First-principles data

Task: estimate the SevenNet-0+D3(BJ) (machine-learned potential) result for ScGaO$_{3}$ in C2/m.
Answer: unit cell volume 238.3 Å³ and number of atoms in the cell 20

Task: estimate the PET-OMat-S (machine-learned potential) result for hexagonal Dy$_{2}$O$_{3}$.
Answer: unit cell volume (5 atoms) 68.76 Å³

Task: estimate the r²SCAN result for Na2Sr4(O2)5 in C2/m.
Answer: unit cell volume (Z = 2) 439.4 Å³ and volume per atom 13.73 Å³

Task: estimate the r²SCAN result for HfZrN2 in Pmma.
Answer: unit cell volume (8 atoms) 94.67 Å³ and volume per atom 11.83 Å³

Task: estimate the r²SCAN result for V3Re4N6 in P-6m2.
Answer: unit cell volume 127.8 Å³ and number of formula units Z 1

Task: estimate the r²SCAN result for DyNi4As2 in P42/mnm.
Answer: unit cell volume 193.3 Å³ and number of formula units Z 2

Task: estimate the PET-OMat-S (machine-learned potential) result for Mn$_{2}$GaC in C2/m.
Answer: unit cell volume 90.08 Å³ and number of formula units Z 2

Task: estimate the PBEsol+D3 result for AlBNAs in P$\bar{6}$m2.
Answer: unit cell volume (Z = 1) 63.81 Å³

Task: estimate the PBE+D3(BJ) result for ordered Cd$_{0.5}$Mg$_{0.5}$S$_{0.5}$Se$_{0.5}$ in P3m1.
Answer: unit cell volume 101.3 Å³ and number of atoms in the cell 4

Task: estimate the r²SCAN result for Ga$_{2}$AlN$_{3}$ in Cmc2$_{1}$.
Answer: unit cell volume 265.0 Å³ and number of formula units Z 4

Task: estimate the r2SCAN+rVV10 result for Cu$_{2}$MnSiTe$_{4}$ in I$\bar{4}$2m.
Answer: unit cell volume 429.3 Å³ and number of formula units Z 2

Task: estimate the PET-OMat-S (machine-learned potential) result for In$_{2}$Ga$_{2}$PSbN$_{2}$ in Pm.
Answer: unit cell volume 158.1 Å³ and number of formula units Z 1

Task: estimate the PBEsol result for GaAlS$_{2}$Se in Cm.
Answer: unit cell volume (Z = 2) 224.1 Å³ and volume per atom 22.41 Å³

Q: What does MACE-MPA-0 (machine-learned potential) give for tetragonal Tl$_{2}$Ba$_{2}$CuO$_{6}$?
A: The unit cell volume (Z = 2) is 367.8 Å³.

Task: estimate the HISS result for Y$_{2}$ZnAl$_{6}$ in C2/m.
Answer: unit cell volume (Z = 2) 343.9 Å³

Q: What does r²SCAN give for ordered AgAl$_{0.5}$Ga$_{0.5}$Se$_{2}$ in Pc?
A: The unit cell volume (16 atoms) is 397.2 Å³.